First-principles data

According to DFT-r2SCAN, PuIrSn [P-62m] has a plutonium 6d density of states at the Fermi energy per eV per plutonium atom of 0.23, a plutonium 5f density of states at the Fermi energy per eV per plutonium atom of 1.46, an iridium 5d density of states at the Fermi energy per eV per iridium atom of 0.18, a tin 5s density of states at the Fermi energy per eV per tin atom of 0.008 and a tin 5p density of states at the Fermi energy per eV per tin atom of 0.17.
According to DFT-r2SCAN, V2Ni3Rh4 [C2/m] has a vanadium 3d density of states at the Fermi energy per eV per vanadium atom of 1.08, a nickel 3d density of states at the Fermi energy per eV per nickel atom of 1.05 and a rhodium 4d density of states at the Fermi energy per eV per rhodium atom of 0.71.
According to DFT-r2SCAN, Mg2CuAu8 [Immm] has a copper 3d density of states at the Fermi energy per eV per copper atom of 0.13 and a gold 5d density of states at the Fermi energy per eV per gold atom of 0.063.
According to DFT-r2SCAN, Pd<sub>5</sub>Sn<sub>2</sub> [No. 72] has a palladium 4d density of states at the Fermi energy per eV per palladium atom of 0.28, a tin 5s density of states at the Fermi energy per eV per tin atom of 0.095 and a tin 5p density of states at the Fermi energy per eV per tin atom of 0.46.
According to DFT-r2SCAN, Y2CrPt4Ge3 [P-4m2] has an yttrium 4d density of states at the Fermi energy per eV per yttrium atom of 0.83, a chromium 3d density of states at the Fermi energy per eV per chromium atom of 0.69, a platinum 5d density of states at the Fermi energy per eV per platinum atom of 0.39, a germanium 4s density of states at the Fermi energy per eV per germanium atom of 0.039 and a germanium 4p density of states at the Fermi energy per eV per germanium atom of 0.39.
At the DFT-r2SCAN level, Au5Al [C2/m] shows a gold 5d density of states at the Fermi energy per eV per gold atom of 0.083 and an aluminum 3p density of states at the Fermi energy per eV per aluminum atom of 0.33.
At the DFT-r2SCAN level, Ca<sub>2</sub>MgAu<sub>2</sub> [No. 127] shows a calcium 3d density of states at the Fermi energy per eV per calcium atom of 0.45 and a gold 5d density of states at the Fermi energy per eV per gold atom of 0.038.
At the DFT-r2SCAN level, YScMg<sub>4</sub> [No. 71] shows an yttrium 4d density of states at the Fermi energy per eV per yttrium atom of 1.40 and a scandium 3d density of states at the Fermi energy per eV per scandium atom of 1.33.
According to DFT-r2SCAN, Er<sub>2</sub>Co<sub>12</sub>P<sub>7</sub> [No. 174] has an erbium 5d density of states at the Fermi energy per eV per erbium atom of 0.31, a cobalt 3d density of states at the Fermi energy per eV per cobalt atom of 0.50 and a phosphorus 3p density of states at the Fermi energy per eV per phosphorus atom of 0.15.
According to DFT-r2SCAN, BaAu12Al6 [R-3m] has a barium 5d density of states at the Fermi energy per eV per barium atom of 0.45, a gold 5d density of states at the Fermi energy per eV per gold atom of 0.078 and an aluminum 3p density of states at the Fermi energy per eV per aluminum atom of 0.34.
According to DFT-r2SCAN, HfRu<sub>2</sub>IrB [No. 123] has a hafnium 5d density of states at the Fermi energy per eV per hafnium atom of 0.029, a ruthenium 4d density of states at the Fermi energy per eV per ruthenium atom of 0.47, an iridium 5d density of states at the Fermi energy per eV per iridium atom of 0.26 and a boron 2p density of states at the Fermi energy per eV per boron atom of 0.009.
According to r2SCAN+rVV10, SrCa3Pd [Pmn21] has a strontium 4d density of states at the Fermi energy per eV per strontium atom of 0.76, a calcium 3d density of states at the Fermi energy per eV per calcium atom of 0.42 and a palladium 4d density of states at the Fermi energy per eV per palladium atom of 0.031.